First-principles data

At the DFT-r2SCAN level, trigonal Ca3Ag2Ge [P-3m1, trigonal] shows an electrons per atom (filled shells, Ag 4d) of 9.9, a band centre from the Fermi level (filled shells, Ag 4d) of -5.05 eV, an electrons per atom (filled shells, Ge 4s) of 1.7, a band centre from the Fermi level (filled shells, Ge 4s) of -8.03 eV, an electrons per atom (filled shells, Ge 4p) of 4.1 and a band centre from the Fermi level (filled shells, Ge 4p) of -1.61 eV.